## Fe2 Ir5 Rh5 (No. 2), 193Ir Mössbauer effect
r2SCAN meta-GGA results
average Mössbauer isomer shift (IS) referenced to iridium metal: 0.56 mm/s

## Hg1 Na2 Se4 Sn1 (No. 82), Ag at the Hg position (Ag_Hg), on 1 of 4 sublattice sites
r2SCAN meta-GGA results
substitution energy E_sub: 0.83 eV

## Ba1 Cu1 Pd1 Sn2 (No. 129)
r2SCAN meta-GGA results
nearest-neighbour Cu–Sn distance: 2.67 angstrom
nearest-neighbour Pd–Sn distance: 2.73 angstrom
nearest-neighbour Ba–Cu distance: 3.54 angstrom

## Al8 Hf1 Sc3 (No. 160)
r2SCAN meta-GGA results
average atomic basin volume of scandium from Bader analysis: 12.6 Å³
average atomic basin volume of hafnium from Bader analysis: 19.1 Å³
average atomic basin volume of aluminum from Bader analysis: 19.5 Å³

## HgC₁₂N₆H₈Br₂ (No. 2)
r2SCAN+SOC results
remark: The undoped crystal's own electrons and holes change the coefficient by 10 μV/K or more up to 10¹⁸ per cm³ at 900 K, and the second set's often at heavier doping and lower temperature too. Those values hang on the gap, and on giving electrons and holes the same relaxation time. r2SCAN usually makes a gap too narrow. HSE06 gives these bands a gap of 2.51 eV
intrinsic electrical conductivity divided by the relaxation time at 900 K: 0.0024 ×10¹⁸ per Ω m s

## As4 Ca1 Pd3 Sr2 (No. 115)
r2SCAN meta-GGA results
imaginary dielectric function ε2 (interband only) at 3 eV: 7.0
imaginary dielectric function ε2 (interband only) at 5 eV: 6.8

## Cl2 Ni1 (No. 186), atomically thin sheet, 1-layer-thick film
DFT-LDA results
cleavage energy: 0.16 J/m²

## Mg1 Si1 Sr1 (No. 62), (100) facet, outermost layer Sr, subsurface Mg, from the bulk band edges
HSE06 hybrid DFT results
valence band maximum below the vacuum level: 1.88 eV

## full-Heusler Ni₂ZrSn
DFT (PBEsol) results
longitudinal acoustic velocity (vL): 5.12 km/s
vT: 2.41 km/s
θD: 322 K
lab value: Debye temperature 318 K (Heusler)

## Ca19In8N7 (Fm-3m)
r2SCAN meta-GGA results
average Ca Bader charge: 1.35 e
average In Bader charge: -1.41 e
average N Bader charge: -2.05 e

## C10H21Cl2N3OPt (P-1)
r2SCAN+rVV10 results
electric field gradient (EFG) Vzz at oxygen nuclei: -14.0 ×10²¹ V/m²
quadrupole asymmetry parameter for oxygen: 0.35
size of the O NMR quadrupolar coupling CQ: 8.66 MHz
highest nuclear quadrupole resonance frequency of oxygen: 2.54 MHz

## Cu2 Se3 Si1 (No. 36)
r2SCAN+SOC results
remark: The undoped crystal's own electrons and holes change the coefficient by 10 μV/K or more up to 10¹⁸ per cm³ at 900 K, and the second set's often at heavier doping and lower temperature too. Those values hang on the gap, and on giving electrons and holes the same relaxation time. r2SCAN usually makes a gap too narrow. HSE06 gives these bands a gap of 1.68 eV
intrinsic Seebeck coefficient along the a axis at 600 K: -413 uV/K
intrinsic Seebeck coefficient along the a axis at 900 K: -289 uV/K
intrinsic b-axis thermopower at 600 K: -381 uV/K
intrinsic b-axis thermopower at 900 K: -221 uV/K
thermoelectric power of the undoped crystal parallel to the c axis at 600 K: -552 uV/K
thermoelectric power of the undoped crystal parallel to the c axis at 900 K: -319 uV/K

## CaLa4Te5 (I4/mmm)
PET-MAD-S 1.6 (machine-learned potential) results
V/N: 33.5 A^3/atom

## Ag1 Mg3 Pt2 Y3 (No. 189)
r2SCAN meta-GGA results
Fermi-level DOS projected onto Y 4d orbitals (per eV per Y atom): 1.27
Fermi-level DOS projected onto Pt 5d orbitals (per eV per Pt atom): 0.16
Fermi-level DOS projected onto Ag 4d orbitals (per eV per Ag atom): 0.045

## P6₃/mmc PdTe(101̄0)/Fm3̄m YSe(100) interface
r2SCAN+rVV10 results
work of separation per unit area: 1.41 J/m²
shortest nearest-neighbour distance across the interface: 2.85 angstrom
CPD: 2.27 eV

## Cd1 Pb3 S1 Se3 (No. 44), Imm2 configuration, 50% heteroatomic pairs
MS2 results
remark: doubtful: it includes the strain energy of another functional's geometry
energy relative to the ordered Amm2 structure: 8.907 meV atom⁻¹

## Cu1 Ga1 La2 Se5 (No. 36), Ga-on-La antisite (Ga_La), 4a position (0, 0.12, 0), optimal growth conditions for forming this defect
r2SCAN+rVV10 with HSE06 band edges results
remark: further charges may be stable
defect formation energy at mid-gap: 1.36 eV

## Mn2 N1 Zn1 (No. 12)
r2SCAN meta-GGA results
electronic density of states at the Fermi level N(EF): 0.20 per eV per atom

## Co1 Ir1 P2 Sr1 (No. 119)
r2SCAN meta-GGA results
real part of the dielectric function at 633 nm: 0.69
imaginary part of the dielectric function at 633 nm: 13

## Ag1 In5 Ti6 (No. 65)
r2SCAN meta-GGA results
elastic stiffness C44: 76.5 GPa
elastic stiffness C55: 77.5 GPa
elastic stiffness C66: 82.7 GPa

## Co1 Nb8 (No. 69), at 4 GPa
r2SCAN meta-GGA results
DOS within ~0.2 eV of EF: 0.975 states/eV per atom
spin polarisation of the electronic states near the Fermi level: 5.17 %
highest spin moment of any atom: 1.406 μB

## WSeTe on ZrSe2
r2SCAN+rVV10 with HSE06 band edges results
remark: unreliable, as it has next to no gap; this method failed a lab check: barrier for holes
VBO (ZrSe₂ − WSeTe): -0.961 eV

## F4 H1 K1 O1 Te1 (No. 4)
r2SCAN meta-GGA results
remark: signs depend on the cell's orientation
electro-optical coefficient r52: 0.17 pm/V
electro-optical coefficient r63: -0.14 pm/V

## Mg2 Rh3 Sb1 (No. 65)
r2SCAN meta-GGA results
nearest-neighbour Rh–Sb distance: 2.63 angstrom
nearest-neighbour Mg–Rh distance: 2.70 angstrom